{"compound": "L12 TaCo3", "space_group": "Pm-3m", "method": "PBEsol+DMFT", "electronic heat capacity coefficient [mJ/(mol K²)]": 11.492}
{"compound": "LaRu2Al2", "space_group": "I4/mmm", "method": "PBEsol+DMFT", "electronic heat capacity coefficient [mJ/(mol K²)]": 6.660}